crystal & symmetry & system & functional & remark & result & experiment \\
\hline
SrBi$_{3}$CuS$_{6}$ & Pmc2$_{1}$ & - & r2SCAN shifted to the HSE06 gap & - & long-wavelength index of refraction 3.10; high-frequency dielectric constant 9.64; refractive index at a wavelength of 589 nm 3.63; optical birefringence (λ → ∞) 0.279; optical anisotropy Δn (589 nm) 0.444; direct-transition absorption onset at α = 1 × 10⁴ cm⁻¹ 1.55 eV & - \\
RbLuF4 & Pnma & - & r2SCAN, of the electrons alone, at long wavelengths & - & optical anisotropy Δn 0.003; refractive index (RI) 1.478 & - \\
FrCsAgInCl$_{6}$ & F$\bar{4}$3m & - & PBEsol & doubtful & harmonic average of the effective mass of holes over crystal directions 0.626 m_e & - \\
CaIrInGa & C2/m & - & r2SCAN & - & product of resistivity and electron mean free path along the least favourable axis 33.2 ×10⁻¹⁶ Ω m² & - \\
AtBr$_{2}$Cl & Cmc2$_{1}$ & - & LDA & doubtful: it relaxed to a cell whose proportions differ from the given one's by over 8% & volume 30.9 Å3/atom & - \\
hexagonal BeO(11$\bar{2}$0)/cubic GaSb(110) heterojunction & - & - & r2SCAN+rVV10 with HSE06 band edges & - & valence band offset (BeO relative to GaSb) -3.91 eV; conduction band offset (BeO relative to GaSb) 5.07 eV & - \\
BiCuO$_{2}$ & Immm & - & r2SCAN & elastically unstable & ρ$_{calc}$ 7.67 g/cc & - \\
TaIrSi & Pnma & V substituting for Ta, 1 in 8 & r2SCAN & - & substitution energy E$_{sub}$ 0.56 eV & - \\
half-Heusler MgCuSb & - & - & r2SCAN+SOC & The undoped crystal's own electrons and holes change the coefficient by 10 μV/K or more up to 10²¹ per cm³ at 300 K, up to 10²¹ at 600 K and up to 10²¹ at 900 K, and the second set's often at heavier doping and lower temperature too. Those values hang on the overlap, and on giving electrons and holes the same relaxation time. r2SCAN can close a real gap. HSE06 gives these bands no gap & undoped Seebeck coefficient at 300 K 0 μV K⁻¹; undoped Seebeck coefficient at 600 K 0 μV K⁻¹; undoped Seebeck coefficient at 900 K 0 μV K⁻¹ & - \\
double perovskite Sr$_{2}$ErRuO$_{6}$ & - & at 300 K & r2SCAN & - & median mean free path of heat carriers 23 nm; median group speed of heat-conducting phonon modes 2.8 km s⁻¹; median τ$_{ph}$ (heat carriers) 7.3 ps & - \\
Mg2Cd3Se5 & I-4m2 & - & r2SCAN+rVV10 & without LO-TO splitting & top zone-centre optical mode 320 cm^-1 & - \\
Pt5In2S6 & P21/c & - & r2SCAN & - & band-gap shift per unit pressure -48.4 meV/GPa; computed derivative of the band gap with respect to ln V 3.30 eV; computed hydrostatic deformation potential of the lowest direct gap (dE/d ln V) 3.27 eV; inverse volume compressibility 68.3 GPa & - \\
(100)-oriented Hf$_{4}$Fe surface & I4/m & 11.5 Å film & HSE06 & - & workfunction 3.64 eV & - \\
HfZrCr3Mo & R3m & - & PET-OMat-S (machine-learned potential) & - & formation energy per atom -0.08 eV per atom & - \\
Pd$_{3}$In & Pm$\bar{3}$m & -0.75% biaxial strain in the (111) plane & PBEsol & without LO-TO splitting & top zone-centre optical mode 210 cm^-1 & - \\
Ca3MnO4 & C2/m & - & r2SCAN+U and HSE06 & - & strongest infrared line wavenumber 275 cm^-1; integrated intensity of the strongest infrared absorption band 1201 km/mol; combined IR intensity of all vibrational modes 5548 km/mol; highest infrared-active longitudinal optical mode frequency 580 cm^-1 & - \\
BeTlSbCl$_{6}$ & P3 & 2D slab, 1 layer & EV93 & doubtful & surface EA 1.49 eV & - \\
film of face-centered cubic Au(111) on orthorhombic NdRhO$_{3}$(100) & - & - & r2SCAN+rVV10 with HSE06 band edges & this method failed a lab check: a barrier's change between two metals on one substrate; 4f levels left out & barrier height Φ$_{Bn}$ 1.22 eV; barrier height Φ$_{Bp}$ 1.04 eV & - \\
Sr$_{6}$AlFeO$_{2}$ & Fm$\bar{3}$m & - & LDA & doubtful & formation energy per atom -0.97 eV per atom & - \\
amorphous 42.9In$_{2}$O$_{3}$–42.9SnO$_{2}$–14.3ZnO (mol%) & - & - & r2SCAN+rVV10 & a learned potential made the glass & minimum thermal conductivity κ$_{min}$ at 300 K from the Cahill model 0.90 W m-1 K-1; high-temperature amorphous limit of thermal conductivity (Cahill–Pohl) 1.0 W m-1 K-1; v$_{L}$ 5.01 km s⁻¹; transverse sound velocity 2.45 km s⁻¹ & - \\
TeSe3O & P1 & N on O's site, site 1a at 0.33 0.8 0.02, in the growth that favours it most & r2SCAN+rVV10 with HSE06 band edges & further charges may be stable & defect formation energy at mid-gap 2.20 eV & - \\
Sr$_{5}$Mn$_{5}$O$_{13}$ & P4/m & at 600 K & r2SCAN+U & - & 3rd-order/2nd-order force ratio in percent for thermal displacements with classical statistics 22; percentage share of four-phonon interactions in the scattering of heat-conducting phonons 12; percentage of κ$_{lat}$ carried by phonon coherences 32 & - \\
Co2ZnGa & P4/mmm & - & r2SCAN & - & unscreened intraband plasma energy 4.00 eV; lowest plasmon energy 16.75 eV; fraction of incident sunlight absorbed by an opaque specimen 45 %; fraction of daylight transmitted by a 10-nm-thick film 24 %; average interband contribution to Im(ε) in the 800–2500 nm range 28 & - \\
WIr3 & Pm-3m & - & HSEsol & - & computed band gap 0.00 eV & - \\
BaMg$_{2}$Ni$_{9}$ & R$\bar{3}$m & - & r2SCAN & - & m(Ba) -0.04 μ_B & - \\
TaSn$_{2}$PtS$_{8}$ & P2/m & - & HSE06 & doubtful: the average over energy may be far from the value at the Fermi level itself, and can even change the other way & density of states within about 0.4 eV of the Fermi energy 0.171 states/eV per atom & - \\
IrO$_{3}$ (iridium trioxide) & Fd$\bar{3}$m & (211)-oriented surface & r2SCAN & - & workfunction 6.83 eV & - \\
PrMnGeO5 & P-1 & - & r2SCAN+U & - & shear modulus G 59.5 GPa; modulus of elasticity 155 GPa; ν 0.30; ρ$_{calc}$ 5.76 g/cc; inverse volume compressibility 129 GPa; Ranganathan–Ostoja-Starzewski anisotropy index 0.46 & - \\
CuPt-ordered Ga$_{0.5}$Al$_{0.5}$As & - & oxygen substituting for arsenic (O$_\text{As}$), site 3a at 0 0 0.12, in the growth that favours it most & r2SCAN with HSE06 band edges & further charges may be stable & defect formation energy at mid-gap 2.66 eV & - \\
a-Ge$_{31}$As$_{14}$Si$_{14}$Se$_{32.8}$S$_{8.2}$ & - & - & r2SCAN+D3 & a learned potential made the glass & ΔE$_{form}$ -0.144 eV per atom & - \\
Ba$_{2}$Br$_{5}$ & Ibam & - & r2SCAN & - & minimum optical phonon frequency ω$_{min}$ at the Γ point (imaginary modes negative) 38.79 cm^-1 & - \\
stannite-type Cu$_{2}$ZnSiTe$_{4}$ & - & +3% uniaxial strain along [110], other dimensions held & HSE06 & - & computed smallest direct gap 0.972 eV & unstrained Cu2ZnSiTe4 (stannite, I-42m): band gap = 1.47 eV (300 K, direct) \\